First-principles data

Compound, Space group, Theory, Calculated band gap [eV]
Na3BaSr2BiSb2, Amm2, r2SCAN+rVV10, 1.3